Calculated properties

CaCuP2O7 (P21/c), (001) surface, ending in O over Ca by r²SCAN => vertical relaxation of surface oxygen (negative towards the centre of the slab) -0.42 angstrom
Ag2MgGeS4 (1 1 0) surface (Pmn21, No. 31), terminated by Mg over S by r²SCAN => vertical relaxation of surface magnesium (negative towards the centre of the slab) -0.77 angstrom
hexagonal perovskite rubidium nickel trichloride (21-30) surface, terminated by Cl over Cl, Rb and Cl by r2SCAN+U => vertical relaxation of surface chlorine (negative towards the centre of the slab) -0.08 angstrom
ErPdSn (P-62m), (10-10) surface, ending in half a plane of ErPdSn over Sn by r²SCAN => vertical relaxation of surface palladium (negative towards the centre of the slab) -0.24 angstrom, vertical relaxation of surface erbium (negative towards the centre of the slab) -0.30 angstrom, vertical relaxation of surface tin (negative towards the centre of the slab) 0.20 angstrom
intermetallic Cr3Pt (1 0 0) surface (Pm-3n, No. 223), terminated by half a layer of Cr over Cr2Pt by r²SCAN => vertical relaxation of surface chromium (negative towards the centre of the slab) 0.08 angstrom
CaIr2P2 (P3221), (10-11) surface, ending in half a plane of Ir over P by r²SCAN => vertical relaxation of surface iridium (negative towards the centre of the slab) -1.02 angstrom
gallium aluminum antimonide (GaAlSb2) (I-42d, No. 122), (0 0 1) surface plane, terminated by half a layer of Sb over GaAl by r2SCAN+rVV10 => vertical relaxation of surface antimony (negative towards the centre of the slab) 0.10 angstrom
rhombohedral antimony(III) iodide (0001) surface (R-3, No. 148), terminated by 3 I over 2 Sb by r2SCAN+rVV10 => vertical relaxation of surface iodine (negative towards the centre of the slab) 0.01 angstrom